Calculated properties

When Sc4Ag3Sn (P4/mmm) is calculated with r2SCAN meta-GGA, the formation energy is -0.39 eV atom⁻¹. When ZrAgIn (P63/mmc) is calculated with HSE06 hybrid DFT, the formation energy is -0.23 eV atom⁻¹. We ran HSE06 hybrid DFT on TiNi5 (Cmmm) and found that its formation energy is -0.17 eV atom⁻¹. When Al4NPAs2 (P-4m2) is calculated with WC (remark: doubtful: it includes the strain energy of another functional's geometry), the formation energy is -0.52 eV atom⁻¹.